Formula, Symmetry, Functional, Electronic mean free path ℓ at T = 300 K calculated with r²SCAN [nm]
intermetallic PrCu2Ga3, P6/mmm, "phonons alone in r2SCAN, at 300 K", 9.6